DFT results

tetragonal Sn$_3$O$_4$ (tritin tetroxide) (P4$_2$/mbc, no. 135), O-site N (N$_{\mathrm{O}}$), site 8h at 0.1 0.62 0
functional: HSE06
remark: further charges may be stable
transition level above valence band (0/-1): 0.49 eV
transition level below conduction band (0/-1): 1.87 eV

hexagonal Zn$_6$Nd$_2$Ge$_3$ (P$\bar{6}$2m, no. 189)
functional: r2SCAN
remark: 4f moments left out
magnetic moment: 0.00 μB/atom

YMgAg4 (C2/m)
functional: r2SCAN
unscreened plasma energy of free electrons: 5.38 eV
least unscreened plasma energy over polarisations: 5.26 eV
lowest plasmon: 9.53 eV
plasmonic quality −ε1/ε2 at 633 nm: 0.63
sunlight absorbed by an opaque piece: 36 %
daylight through a 10 nm film: 36 %

orthorhombic PdYGe$_2$ (Immm, no. 71)
functional: r2SCAN
states at the Fermi level: 0.33 per eV per atom